[DFT (r2SCAN)] rhombohedral LiFeAlH6 (No. 146): average E_des (full H2 desorption) = 0.51 eV per molecule, total releasable H2 content by weight = 6.31 %